Computed values

Pd2Pb (P63/mmc); GGA-PBEsol; V/N 17.5 Å^3/atom
SrAlF6 (Fm-3m); TPSS; V/N 19.0 Å^3/atom